First-principles data

Q: What does HSE06 give for BaHfTe3 [R-3c]?
A: The unit cell volume (hexagonal axes) is 1047 Å³ and the number of atoms in the cell is 30.

Task: estimate the HISS+SOC result for Ta₄TiW₅ [#123].
Answer: unit cell volume 165.7 Å³ and number of atoms in the cell 10